a (0 1 1)-oriented C$_{12}$H$_{8}$Ca$_{2}$O$_{6}$ surface [P2$_{1}$/c] (top layer HO, then H, CH, C (out of CH), C (out of CHO) and H$_{2}$O, from the bulk band edges) was studied in r2SCAN+rVV10, where its VBM depth below vacuum equals 6.12 eV.
Within PBEsol, monoclinic O4PtSrZn [P2/m] is found to have a total (electronic + ionic) dielectric constant of 11.5.